Computed values

compound & symmetry & theory & result \\
\hline
RuCoNi2 & F-43m & SevenNet-l3i5 (machine-learned potential) & cell volume (Z = 4) 184.8 Å³ \\
C2 Mo1 U1 & Pnma & r²SCAN & unit-cell volume (16 atoms) 199.8 Å³ \\